DFT results

compound & space group & theory & result \\
\hline
Sc$_{2}$PBr & P4/mmm & rSCAN & volume of the conventional unit cell 74.87 Å³; number of formula units Z 1 \\
SnGa$_{2}$ZnN$_{4}$ & Pm & DFT-LDA & volume of the conventional unit cell (Z = 1) 96.81 Å³ \\
Pt$_{5}$Ca & P6/mmm & DFT (PBEsol) & volume of the conventional unit cell (6 atoms) 106.9 Å³ \\
SnFe$_{2}$F$_{6}$ & C2/m & r2SCAN meta-GGA & volume of the conventional unit cell (18 atoms) 251.2 Å³ \\
Ru$_{2}$NiPt & P4/mmm & vdW-DF3-opt1 & volume of the conventional unit cell (4 atoms) 52.98 Å³; volume per atom 13.25 Å³ \\
Al$_{15}$Ga$_{3}$Cu$_{2}$La$_{5}$ & I4mm & r2SCAN meta-GGA & volume of the conventional unit cell 1012 Å³; number of formula units Z 2; volume per atom 20.23 Å³ \\
CaKRbH$_{4}$ & I4mm & r2SCAN meta-GGA & volume of the conventional unit cell (Z = 2) 285.7 Å³; volume per atom 20.41 Å³ \\
PtV$_{3}$N & Pm$\bar{3}$m & r2SCAN meta-GGA & volume of the conventional unit cell 59.77 Å³; number of formula units Z 1 \\
RuTi$_{2}$InO$_{5}$ & Pm & r2SCAN+U & volume of the conventional unit cell (Z = 8) 947.5 Å³ \\
hexagonal close-packed niobium metal & - & DFT-LDA & volume of the conventional unit cell 35.43 Å³; number of atoms in the cell 2 \\
PdSiTe4 & C2/m & r2SCAN+rVV10 & volume of the conventional unit cell 314.2 Å³; number of atoms in the cell 12 \\
WNbTe4 & P21/m & optB88-vdW & volume of the conventional unit cell (12 atoms) 330.9 Å³ \\